Computed values

With DFT-r2SCAN, we obtain for Ta6PtSn intermetallic (space group Pm-3) a number of 5p electrons per tin atom in filled states of 2.9 and an occupied Sn 5p band center relative to the Fermi level of -4.10 eV.

Calculations on rubidium lithium niobium sulfide (Rb2LiNbS4) (space group Fddd) with r²SCAN+rVV10 yield a number of 4p electrons per rubidium atom in filled states of 6.0, an occupied Rb 4p band center relative to the valence band maximum of -10.19 eV, a number of 4d electrons per niobium atom in filled states of 3.9, a number of 3p electrons per sulfur atom in filled states of 4.8 and an occupied S 3p band center relative to the valence band maximum of -1.60 eV.

Calculations on lanthanum nickel iodide (La2Ni2I) (space group P-6m2) with r²SCAN+rVV10 yield a number of 5p electrons per iodine atom in filled states of 5.2 and an occupied I 5p band center relative to the Fermi level of -4.98 eV.

Calculations on potassium cadmium bromide (K6CdBr8) (space group Fm-3m) with r²SCAN+rVV10 yield a number of 3p electrons per potassium atom in filled states of 6.0, an occupied K 3p band center relative to the valence band maximum of -11.55 eV, a number of 4d electrons per cadmium atom in filled states of 10, an occupied Cd 4d band center relative to the valence band maximum of -6.54 eV, a number of 4p electrons per bromine atom in filled states of 5.7 and an occupied Br 4p band center relative to the valence band maximum of -0.70 eV.